DFT results

| compound | space group | functional | result |
|---|---|---|---|
| ordered PtSe₀.₅S₀.₅ | P4/mmm | DFT (PBEsol) | conventional cell volume 66.38 Å³; number of atoms in the cell 4 |
| PdWS₂Se₂ | C2/m | r2SCAN+rVV10 | cell volume V (Z = 2) 239.0 Å³ |